First-principles data

Compound	Space group	Case	Theory	κph ∥ a [W m⁻¹ K⁻¹]	b-axis lattice thermal conductivity [W m⁻¹ K⁻¹]	κ_lat (c axis) [W m⁻¹ K⁻¹]
MnSbO4	No. 65	evaluated at temperature T = 600 K	r²SCAN+U	15	5.4	29